Within r2SCAN+rVV10, Bi$_{2}$GaSn [#123] is found to have an energy above hull of 218 meV/atom, a cohesive energy of 2.68 eV/atom, a states at Fermi level of 0.52 per eV per atom, an unenhanced Sommerfeld coefficient of 4.92 mJ/(mol K²), a density of 9.13 g/cm³ and a formation energy with spin-orbit coupling of 0.227 eV/atom. In$_{3}$Mg$_{3}$Ni$_{2}$Zn [#189] was studied in PBEsol+DMFT, where its electronic heat capacity coefficient γ equals 5.922 mJ/(mol K²). Within r2SCAN, harmonic, perovskite sodium antimonate (NaSbO3) [#62] is found to have a ratio of the lowest phonon gap's upper edge to its lower (1 if there is no gap) by r2SCAN of 1.17, a zero-point energy by r2SCAN of 66.2 meV per atom and a vibrational entropy at 298 K by r2SCAN of 94.0 J/(mol K). Nb$_{3}$S$_{4}$Se$_{4}$Ti [#156] (at 4.5 GPa) was studied in PBEsol+DMFT, where its electronic heat capacity coefficient γ equals 25.19 mJ/(mol K²). Within r2SCAN+U, MnMoO$_{6}$Sr$_{2}$ [#14] is found to have a vibrational entropy (50 K) of 18 J/(mol K), a vibrational entropy (100 K) of 65 J/(mol K), a vibrational entropy (200 K) of 159 J/(mol K), a vibrational entropy (298 K) of 234 J/(mol K), a vibrational entropy (600 K) of 389 J/(mol K) and a vibrational entropy (1000 K) of 511 J/(mol K). Ni$_{7}$P$_{3}$ [#148] was studied in r²SCAN, where its energy above hull equals 31 meV/atom, its cohesive energy equals 4.73 eV/atom, its states at Fermi level equals 0.42 per eV per atom, its unenhanced Sommerfeld coefficient equals 9.9 mJ/(mol K²) and its density equals 7.49 g/cm³. As$_{2}$Eu$_{3}$S$_{8}$ [#167] was studied in r2SCAN+rVV10, where its vibrational entropy (50 K) equals 70 J/(mol K), its vibrational entropy (100 K) equals 176 J/(mol K), its vibrational entropy (200 K) equals 339 J/(mol K), its vibrational entropy (298 K) equals 454 J/(mol K), its vibrational entropy (600 K) equals 670 J/(mol K) and its vibrational entropy (1000 K) equals 833 J/(mol K). ZrVNi [Amm2] was studied in r²SCAN, where its energy above hull equals 77 meV/atom, its cohesive energy equals 5.23 eV/atom, its states at Fermi level equals 0.99 per eV per atom, its unenhanced Sommerfeld coefficient equals 7.02 mJ/(mol K²) and its density equals 7.29 g/cm³. Ag$_{3}$F$_{7}$Ge [#8] was studied in r²SCAN, where its vibrational entropy (50 K) equals 66 J/(mol K), its vibrational entropy (100 K) equals 145 J/(mol K), its vibrational entropy (200 K) equals 266 J/(mol K), its vibrational entropy (298 K) equals 355 J/(mol K), its vibrational entropy (600 K) equals 531 J/(mol K) and its vibrational entropy (1000 K) equals 668 J/(mol K). Li$_{2}$Pb$_{2}$Pd [#70] was studied in r²SCAN, where its energy above hull equals 5 meV/atom, its cohesive energy equals 2.96 eV/atom, its states at Fermi level equals 0.36 per eV per atom, its unenhanced Sommerfeld coefficient equals 4.30 mJ/(mol K²), its density equals 8.25 g/cm³ and its formation energy with spin-orbit coupling equals -0.390 eV/atom. In$_{5}$LaZn [#123] was studied in r²SCAN, where its energy above hull equals 37 meV/atom, its cohesive energy equals 2.81 eV/atom, its states at Fermi level equals 0.37 per eV per atom, its unenhanced Sommerfeld coefficient equals 6.09 mJ/(mol K²) and its density equals 7.19 g/cm³. Within r2SCAN+rVV10, MoSe$_{2}$Te$_{6}$W$_{3}$ [#187] is found to have an isochoric heat capacity (50 K) of 91 J/(mol K), an isochoric heat capacity (100 K) of 196 J/(mol K), an isochoric heat capacity (200 K) of 265 J/(mol K), an isochoric heat capacity (298 K) of 283 J/(mol K), an isochoric heat capacity (600 K) of 295 J/(mol K) and an isochoric heat capacity (1000 K) of 298 J/(mol K).